DFT results

Calculations on Hf2Pb [I4/mcm] with r²SCAN yield a volume of the unit cell (12 atoms) of 276.2 Å³.

With PET-MAD-S 1.6 (machine-learned potential), we obtain for Nb2Ti2CN2 [Imm2] a unit cell volume (14 atoms) of 162.5 Å³.

Calculations on In8Sb(AsF6)7F6 [R-3] with r²SCAN yield a cell volume V (hexagonal axes, Z = 3) of 2932 Å³.

Calculations on Ge13Se3 [Pmma] with HSE yield a unit-cell volume (32 atoms) of 836.8 Å³.

Calculations on Ag2Al [Cmmm] with EAM (force field) (remark: doubtful: it relaxed to a cell whose proportions differ from the given one's by over 8%) yield a unit cell volume (12 atoms) of 201.5 Å³.

Calculations on MnBi2Te4 [R-3m] with SevenNet-0+D3(BJ) (machine-learned potential) yield a volume of the conventional unit cell (hexagonal axes, 21 atoms) of 641.1 Å³.

With r²SCAN, we obtain for MnNi6Pt5 [Cmmm] a unit-cell volume (Z = 2) of 311.8 Å³.

Calculations on MoCo2 [Immm] with PET-OMat-S (machine-learned potential) yield a cell volume V of 72.76 Å³, a number of formula units Z of 2 and a volume per atom of 12.13 Å³.

Calculations on Ba3FeSb2O6 [P-3m1] with CHGNet 0.3.0 (machine-learned potential) yield a cell volume V (12 atoms) of 227.7 Å³.

Calculations on InGaAl2AsPSb2 [P1] with r2SCANh yield a cell volume of 211.1 Å³ and a number of atoms in the cell of 8.

Calculations on Hg3ZnS2Te2 [P3m1] with Stillinger-Weber (force field) yield a volume of the conventional unit cell of 222.0 Å³, a number of atoms in the cell of 8 and a volume per atom of 27.75 Å³.

Calculations on NiAs-type PtSn [P63/mmc] with r²SCAN yield a conventional cell volume (4 atoms) of 81.23 Å³.

Calculations on CsRbLi2SnSe4 [P2] with PET-OMAD-S+D3(BJ) (machine-learned potential) yield a unit cell volume of 245.9 Å³ and a number of formula units Z of 1.

Calculations on Zn2Sc2Zr [I4/mmm] with r2SCAN+SOC yield a conventional cell volume (10 atoms) of 197.6 Å³ and a volume per atom of 19.76 Å³.

With CAM-B3LYP, we obtain for CsCa2TaO5 [Immm] a volume of the conventional unit cell of 272.4 Å³ and a number of atoms in the cell of 18.

With r²SCAN, we obtain for Sr3Au2In3 [Cmcm] a unit cell volume (Z = 4) of 920.6 Å³.

Calculations on In3AlAs4 [P3m1] with HSE yield a unit-cell volume of 216.2 Å³ and a number of atoms in the cell of 8.

Calculations on C16H24Br2O8 [P-1] with r2SCAN+rVV10 yield a unit-cell volume of 470.5 Å³ and a number of atoms in the cell of 50.

With HISS, we obtain for Hf5W [P4/mmm] a unit cell volume (6 atoms) of 130.1 Å³ and a volume per atom of 21.68 Å³.

With r²SCAN, we obtain for BaCdMnZn2As2O2 [I4mm] a unit cell volume of 320.3 Å³ and a number of atoms in the cell of 18.

With r²SCAN, we obtain for TcAlGe [P4/nmm] a cell volume of 85.62 Å³ and a number of atoms in the cell of 6.

Calculations on Hf2TaNbC4 [Cmmm] with PET-MAD-S 1.6 (machine-learned potential) yield a unit cell volume (16 atoms) of 187.5 Å³ and a volume per atom of 11.72 Å³.

With vdW-DF-cx, we obtain for ZnSnO2 [P4mm] a conventional cell volume of 65.47 Å³, a number of atoms in the cell of 4 and a volume per atom of 16.37 Å³.

With rev-vdW-DF2, we obtain for cristobalite-type boron phosphate a cell volume V (12 atoms) of 125.9 Å³ and a volume per atom of 10.49 Å³.